Task: estimate the r2SCAN+U result for SrLaMnO4 (space group Cmcm).
Answer: La quadrupolar coupling constant C_Q (absolute value) 68.9 MHz, maximum lanthanum nuclear quadrupole resonance (NQR) frequency 14.7 MHz, principal component of the electric field gradient at the manganese site 0.36 ×10²¹ V/m², quadrupole asymmetry parameter for manganese 0.46, Mn quadrupolar coupling constant C_Q (absolute value) 2.90 MHz and maximum manganese nuclear quadrupole resonance (NQR) frequency 0.837 MHz

Q: What does r2SCAN+rVV10 give for a (10-11)-oriented surface of ordered HgTe0.8Se0.2 (space group R3m, no. 160) (terminated by half a layer of Hg, with Te, Hg, Te, Hg, Te, Hg and Se beneath)?
A: The workfunction is 4.92 eV.

Task: estimate the r2SCAN+U result for Co2O7Pt2 (space group Fd-3m, no. 227) (temperature: 600 K) (remark: metallic, and in good metals electrons carry most of the heat; the lattice part leaves out scattering by electrons, so may be too high).
Answer: phononic part of the thermal conductivity 3.5 W/mK, isotopically pure lattice thermal conductivity 3.5 W/mK, κ_ph with boundary scattering for 100 nm grains 2.9 W/mK, lattice component of thermal diffusivity 0.94 mm²/s, ρc_v 3.66 MJ/(m³ K) and heat-capacity-weighted phonon–phonon linewidth in per cent of frequency 6.1

Q: What does DFT (r2SCAN) give for Au5CaZn (space group I-4m2, no. 119)?
A: The computed energy band gap is 0.00 eV.

Q: What does DFT (r2SCAN) give for MgIn2GeN4 (space group I-42m)?
A: The electron polaron coupling constant α is 0.361, the electron polaron binding energy is 29 meV, the electron-polaron mass m_pol is 0.16 m₀, the hole Fröhlich parameter α_h is 0.902, the polaron binding energy E_p (holes) is 72 meV and the average energy of the polar longitudinal-optic modes is 79 meV.

Task: estimate the r2SCAN shifted to the HSE06 gap result for Ba2CaN4W (space group Pmmn, no. 59).
Answer: computed absorption onset relative to the band gap 0.89 eV, energy at which direct absorption first reaches 10 per micrometre 3.88 eV, direct absorption coefficient at 589 nm 0.00 per μm and ideal solar cell efficiency for a 0.5 μm thick absorber with direct absorption only 4.0 %

Q: What does DFT (r2SCAN) give for the 151Eu Mössbauer spectrum of CCl2Eu2N2 (space group C2/m, no. 12)?
A: The δ(Eu) relative to EuF3 is -13.4 mm/s, the electric quadrupole interaction parameter eQV_zz for europium is 6.09 mm/s, the principal component of the electric field gradient at the europium site is 4.84 ×10²¹ V/m² and the quadrupole asymmetry parameter for europium is 0.41.

Q: What does DFT (PBEsol) give for Ca2GaPt2 (space group Immm, no. 71) (fixed Ca2Pt2Sn cell)?
A: The DOS near E_F (about ±0.2 eV) is 0.455 states/eV per atom, the Drude plasma energy ħω_p averaged over directions is 4.713 eV and the ρ_0λ averaged over transport directions is 14.78 10⁻¹⁶ Ω m².

Task: estimate the r2SCAN+rVV10 result for C12H12Cu2O4S4 (space group P2_1/c, no. 14).
Answer: 44 component of the elastic stiffness tensor in Voigt notation 19.9 GPa, 55 component of the elastic stiffness tensor in Voigt notation 16.0 GPa, 66 component of the elastic stiffness tensor in Voigt notation 20.7 GPa, 15 component of the elastic stiffness tensor in Voigt notation 3.2 GPa, 25 component of the elastic stiffness tensor in Voigt notation 12.0 GPa and 35 component of the elastic stiffness tensor in Voigt notation -4.5 GPa

Q: What does rVV10 give for a sheet of Nb2WS4Se2 (space group Cm) (2 layers)?
A: The cleavage energy is 0.50 J/m^2.

Q: What does r2SCAN+DMFT at 600 K with a fixed double counting give for RhSb4SnZr10 (space group I422, no. 97)?
A: The magnetic-ion character at the poorer band edge in DMFT, set to 0 if gapless or if a wide band determines the gap is 0.00 %.

Task: estimate the DFT (r2SCAN) result for a (11-20)-oriented surface of Ag3Au3Li (space group P6_3/m, no. 176).
Answer: surface energy 0.91 J/m^2